Task: estimate the r2SCAN meta-GGA result for ZnGeO3 ilmenite.
Answer: lattice parameter a 4.976 angstrom, c lattice constant 13.86 angstrom, density ρ 6.233 g/cm³, average nearest-neighbor distance ⟨dNN⟩ 1.899 angstrom and closest interatomic contact involving zinc 1.997 angstrom
Measurements on it find a = 4.957, c = 13.86 Å (ilmenite type, high-pressure phase).

Task: estimate the r2SCAN meta-GGA result for YScPt2 in P4/mmm.
Answer: mean net atomic charge of Y from Bader analysis 1.74 e, mean net atomic charge of Sc from Bader analysis 1.68 e and mean net atomic charge of Pt from Bader analysis -1.71 e

Q: What does r2SCAN meta-GGA give for Sr2MgNbO6 in Fm-3m?
A: The enthalpy of formation is -2.93 eV/atom.

Q: What does GW (G₀W₀@r2SCAN) give for ordered Sr2SeBr0.5Cl1.5 in Cm?
A: The calculated minimum direct band gap is 5.513 eV.

Q: What does r2SCAN meta-GGA give for Ba2Mg3AgGe4 in P-4m2?
A: The real relative permittivity (n² − k²) at 633 nm is 6.7 and the imaginary part of the dielectric function at 633 nm is 6.7.

Task: estimate the r2SCAN+U result for Tl3V2F7 in I4/mmm.
Answer: net spin moment 0.00 μB/atom

Q: What does r2SCAN+rVV10 give for LaNi4Pt in Cmmm?
A: The largest atom-resolved magnetic moment is 0.56 μB, the Js is 0.23 T, the abs(P(EF)) is 54 % and the E(lowest non-FM order) − E(FM) is 24 meV per magnetic atom.

Q: What does HSE06 hybrid DFT give for TaHSe in P-3m1?
A: The calculated energy band gap is 0.00 eV.

Task: estimate the r2SCAN meta-GGA result for Y8As3PS4 in R-3m.
Answer: enthalpy of formation -2.09 eV/atom

Task: estimate the r2SCAN+rVV10 result for C16H18FNO2 in C2.
Answer: occupation n_2p per N atom 4.0, DOS-weighted average of E − E_VBM over occupied N 2p states -6.92 eV, occupation n_2p per F atom 5.2 and DOS-weighted average of E − E_VBM over occupied F 2p states -5.77 eV

Task: estimate the r2SCAN meta-GGA result for Sr5As2S2 in C2/m.
Answer: enthalpy of formation -1.72 eV/atom

Q: What does r2SCAN meta-GGA give for Fe interstitial migration in monoclinic ZrO2 (charge state +3, unpaired electrons: 3) (remark: If the spin changes on the way, to 5 unpaired electrons, the barrier in r2SCAN could be as low as 2.87 eV; If the spin changes on the way, to 5 unpaired electrons, the barrier in HSE06 could be as low as 2.59 eV; this method missed its lab check)?
A: The E_mig for diffusion along [1 0 1] is 3.16 eV.